Computed values

Calculations on Zr2Ge (space group I4/mcm) with DFT (PBEsol) yield a volume of the conventional unit cell of 233.2 Å³ and a number of formula units Z of 4. With hybrid DFT (HSE06), we obtain for LiAgTe (space group F-43m) a unit cell volume (12 atoms) of 289.8 Å³ and a volume per atom of 24.15 Å³. With DFT-LDA, we obtain for orthorhombic Nb$_2$WMoSi$_8$ (space group #35) a volume of the conventional unit cell of 328.4 Å³, a number of atoms in the cell of 24 and a volume per atom of 13.68 Å³. With DFT (r2SCAN), we obtain for SmPt2B2C (space group I4mm, #107) a unit cell volume of 160.2 Å³, a number of formula units Z of 2 and a volume per atom of 13.35 Å³. With r²SCAN+U+rVV10, we obtain for tetragonal ReNCl$_4$ (space group #79) a unit cell volume (12 atoms) of 270.2 Å³ and a volume per atom of 22.52 Å³. With r²SCAN+rVV10, we obtain for orthorhombic Sc$_4$O$_4$Se$_3$ (space group #38) a unit cell volume (Z = 2) of 332.6 Å³. With DFT (r2SCAN), we obtain for orthorhombic RhNi$_6$Cu$_5$ (space group #71) (remark: doubtful) a unit cell volume of 268.1 Å³ and a number of atoms in the cell of 24. Calculations on orthorhombic La$_2$AgAl$_3$ (space group #69) with DFT (r2SCAN) yield a unit cell volume (Z = 8) of 1206 Å³.